Computed values

crystal & symmetry & functional & nearest neighbours (Zn–Sb) [Å] & nearest neighbours (Ag–Zn) [Å] \\
\hline
AgZnSb & No. 39 & r²SCAN & 2.62 & 2.65 \\